DFT results

compound & space group & functional & shortest Cr–C distance [Å] & shortest Ta–C distance [Å] \\
\hline
Ta2Cr2C3 & C2/m & r²SCAN & 1.98 & 2.16 \\